Al3InS6 (No. 146), fixed Sc3InS6 cell by hybrid DFT (HSE06) => calculated band gap 1.87 eV
KTaO3/K0.5Na0.5NbO3 on K0.5Na0.5NbO3(001) by a dielectric-dependent hybrid+SOC (remark: this method failed a lab check: barrier for electrons) => electron barrier from the first layer into the second -0.549 eV